First-principles data

1. Cu8Sb [I4/mmm, tetragonal]: DFT (r2SCAN) hyperbolic spectral bandwidth Δ(ħω) 0.00 eV, average interband ε₂ between 800 and 2500 nm 43